Calculated properties

Within r2SCAN+rVV10, a vertical PbI2/BiOI heterostructure of monolayers is found to have a binding energy of 9.38 meV/Å² and a spacing of 3.773 Å.